We ran rMS-RPBEl on B2PAs (P-4m2) and found that its volume of the unit cell is 51.27 Å³ and its number of atoms in the cell is 4. When Pd2Si (I4/mmm) is calculated with MACE-MPA-0 (machine-learned potential) (remark: doubtful), the unit-cell volume (6 atoms) is 94.18 Å³ and the volume per atom is 15.70 Å³. We ran r²SCAN on In3GaAs3P (P4/mmm) and found that its volume of the unit cell is 171.9 Å³ and its number of formula units Z is 1. When CaPdO3 (P6_3mc) is calculated with GGA-PBEsol, the cell volume V (Z = 2) is 132.4 Å³.